First-principles data

A (101̄1)-oriented surface of Y₂Ni₂Se (#166) (13.4 Å film) was studied in PBEsol+DMFT, where its electronic heat capacity coefficient γ equals 9.685 mJ/(mol K²).

Mg₂MnN₃ (#2) (-3% uniaxial strain along [001]) was studied in PBEsol+DMFT, where its electronic heat capacity coefficient γ equals 16.290 mJ/(mol K²).

Within PBEsol+DMFT, ScCo₂Pb (#225) is found to have an electronic heat capacity coefficient γ of 47.80 mJ/(mol K²).

Within PBEsol+DMFT, V2MoIr9 (P4/mmm) is found to have an electronic heat capacity coefficient γ of 20.51 mJ/(mol K²).

Within PBEsol+DMFT, Ti6O (P-31m) (+3.6% uniaxial strain along [0001], other dimensions held) is found to have an electronic heat capacity coefficient γ of 15.743 mJ/(mol K²).

NbMoWReSe₈ (#25) (+1.5% biaxial strain in the (010) plane, other dimensions held) was studied in PBEsol+DMFT, where its electronic heat capacity coefficient γ equals 14.21 mJ/(mol K²).

TiSb₃P (#6) (+2% uniaxial strain along [010]) was studied in PBEsol+DMFT, where its electronic heat capacity coefficient γ equals 10.135 mJ/(mol K²).

Within PBEsol+DMFT, CaMg₂Co (#63) is found to have an electronic heat capacity coefficient γ of 10.792 mJ/(mol K²).

FeRh₂Se₄ (#2) was studied in PBEsol+DMFT, where its electronic heat capacity coefficient γ equals 35.763 mJ/(mol K²).

Within PBEsol+DMFT, W₃NbSe₈ (#187) is found to have an electronic heat capacity coefficient γ of 8.15 mJ/(mol K²).

Within PBEsol+DMFT, Cu2CrSe4 (I-42m) (+1% uniaxial strain along [001]) is found to have an electronic heat capacity coefficient γ of 1.043 mJ/(mol K²).

VMoSi₄C₆ (#156) was studied in PBEsol+DMFT, where its electronic heat capacity coefficient γ equals 11.58 mJ/(mol K²).

Within PBEsol+DMFT, Ni₂SnTe₂ (#194) is found to have an electronic heat capacity coefficient γ of 8.615 mJ/(mol K²).

RuCo2Ga (Fm-3m) was studied in PBEsol+DMFT, where its electronic heat capacity coefficient γ equals 107.56 mJ/(mol K²).

Within PBEsol+DMFT, HfRhNiCu (#47) is found to have an electronic heat capacity coefficient γ of 2.656 mJ/(mol K²).

Within PBEsol+DMFT, TmNiGe (P63/mmc) is found to have an electronic heat capacity coefficient γ of 5.604 mJ/(mol K²).